We ran DFT (r2SCAN) on Ru2NbSi (space group Fm-3m) and found that its unit cell volume is 227.5 Å³ and its number of formula units Z is 4.
We ran SevenNet-l3i5 (machine-learned potential) on beta-carborundum and found that its unit cell volume (8 atoms) is 84.03 Å³.
We ran hybrid DFT (HSE06) on Ti₄RhIn (space group P4/mmm, #123) (remark: doubtful: it relaxed to a cell whose proportions differ from the given one's by over 8%) and found that its unit cell volume (Z = 1) is 101.6 Å³.
We ran Stillinger-Weber (force field) on Hg₂Zn₂S₃Te (space group P3m1, #156) and found that its unit cell volume is 193.5 Å³ and its number of atoms in the cell is 8.